Simulation summary

Crystal  Symmetry  Theory  Result
fcc Co  -  DFT (r2SCAN)  unit cell volume (4 atoms) 43.69 Å³
HgMgS4Zn2  I-4, No. 82  DFT (r2SCAN)  volume of the unit cell 347.8 Å³; number of atoms in the cell 16
LiS2Ta  P63/mmc, No. 194  PET-OMat-S (machine-learned potential)  conventional cell volume (Z = 2) 150.7 Å³
GaNi2  P63/mmc, No. 194  DFT-PBE  cell volume (Z = 2) 71.52 Å³
In  R-3m, No. 166  PET-MAD-S 1.6 (machine-learned potential)  cell volume (hexagonal axes, 36 atoms) 1156 Å³
InV2W  P4/mmm, No. 123  hybrid DFT (HSE06)  volume of the unit cell (Z = 1) 63.03 Å³; volume per atom 15.76 Å³
FrNa2O4Ta  I-42m, No. 121  DFT (r2SCAN)  unit cell volume (Z = 2) 296.5 Å³
LuLi5  C2/m  PET-OMAD-S (machine-learned potential)  unit cell volume (Z = 2) 256.5 Å³
GeS  R3m, No. 160  DFT-PBE  unit-cell volume (hexagonal axes) 126.3 Å³; number of formula units Z 3; volume per atom 21.05 Å³
La4Pt3  I-43d  DFT (r2SCAN)  unit-cell volume (28 atoms) 766.6 Å³
Co3GaSn2Ta3  Imm2, No. 44  DFT (r2SCAN)  unit cell volume 301.5 Å³; number of atoms in the cell 18; volume per atom 16.75 Å³
Hg2SiGeO6  R-3  DFT (r2SCAN)  cell volume (hexagonal axes) 304.6 Å³; number of formula units Z 3
HeHf3N6Sc2  C2/m, No. 12  DFT (r2SCAN)  volume of the conventional unit cell (24 atoms) 279.6 Å³
Pd5Al  Cmmm  DFT-PBEsol  cell volume V (12 atoms) 171.9 Å³
Fe2Ge4IrRuSr2  C222, No. 21  DFT-PBEsol  unit cell volume (20 atoms) 359.7 Å³
C8GeSiTi4W2  Cm, No. 8  PET-MAD-S 1.6 (machine-learned potential)  unit cell volume 402.5 Å³; number of atoms in the cell 32; volume per atom 12.58 Å³
MgSe2Zn  R-3m, No. 166  PET-MAD-S 1.6 (machine-learned potential)  unit cell volume (hexagonal axes) 236.9 Å³; number of atoms in the cell 12; volume per atom 19.74 Å³
AlAsIn2Sb2  Imm2, No. 44  DFT-PBEsol  unit-cell volume 365.3 Å³; number of atoms in the cell 12
NbSc2Si2  P4/mbm, No. 127  SevenNet-l3i5 (machine-learned potential)  unit cell volume 182.7 Å³; number of atoms in the cell 10
NbAl  P213  hybrid DFT (HSE06)  volume of the unit cell (8 atoms) 137.5 Å³; volume per atom 17.18 Å³
KTi3Si3As3  Fmmm  DFT (r2SCAN)  unit cell volume 1610 Å³; number of formula units Z 8
GaRuZn  Cmcm, No. 63  MACE-MPA-0 (machine-learned potential)  volume of the unit cell 170.8 Å³; number of atoms in the cell 12
GeNb2Ni2Si  Pmc21, No. 26  MACE-MPA-0 (machine-learned potential)  unit cell volume 169.0 Å³; number of formula units Z 2; volume per atom 14.08 Å³
orthorhombic GeN2Zn  Pna21, No. 33  optB86b-vdW  volume of the unit cell (16 atoms) 184.3 Å³
BiGeTe3  P-31m, No. 162  rVV10  volume of the conventional unit cell 349.0 Å³; number of formula units Z 2; volume per atom 34.90 Å³
Ge2SmZn2  I4/mmm, No. 139  DFT (r2SCAN)  volume of the conventional unit cell (Z = 2) 194.4 Å³
N4ScTi3  Pm-3m, No. 221  DFT (r2SCAN)  conventional cell volume 79.12 Å³; number of atoms in the cell 8
AsGa2S3Sc  Cm, No. 8  SevenNet-0 (machine-learned potential)  cell volume V (Z = 2) 350.2 Å³
Pt3Ir2Co5  P3m1  DFT (r2SCAN)  unit cell volume 132.1 Å³; number of atoms in the cell 10
MoS4W  P-3m1, No. 164  PBE+D3(BJ)  volume of the unit cell 208.0 Å³; number of formula units Z 2; volume per atom 17.33 Å³
Hf2N8TeTi6  Cmmm, No. 65  DFT (r2SCAN)  volume of the conventional unit cell (Z = 2) 451.2 Å³
BiCu2SbSr2  P-4m2, No. 115  BEEF-vdW  unit cell volume 336.2 Å³; number of atoms in the cell 12